First-principles data

| crystal | space group | case | theory | result |
|---|---|---|---|---|
| baddeleyite (O2Zr) | - | H–Ca defect pair (H_i–Ca_Zr) | PBE0 | pairing energy ((Ca_Zr–H_i)′ formed from Ca_Zr′′ + H_i•, positive = bound) 0.74 eV; pairing energy ((Ca_Zr–H_i)′′′ formed from Ca_Zr′′ + H_i′, positive = bound) -0.18 eV |
| o-HfO2 | Pca21, orthorhombic | Zr–Zr defect pair (Zr_Hf–Zr_Hf) | PBE0 | pairing energy ((Zr_Hf–Zr_Hf)× formed from Zr_Hf× + Zr_Hf×, positive = bound) 0.00 eV; pairing energy ((Zr_Hf–Zr_Hf)′ formed from Zr_Hf′ + Zr_Hf×, positive = bound) 0.14 eV |